Crystal	Symmetry	Method	Remark	Result
Sr5CdSn3	P63/mcm	r²SCAN	the magnetic order is undecided	magnitude of the spin polarisation P at the Fermi energy 3 %; energy of the lowest non-ferromagnetic order relative to the ferromagnetic state 0.0 meV per magnetic atom
Hg1 Zr1	No. 123	r²SCAN	the magnetic order is undecided	magnitude of the spin polarisation P at the Fermi energy 16 %
Fe6 Li1 P4	No. 187	r²SCAN	-	magnitude of the spin polarisation P at the Fermi energy 6 %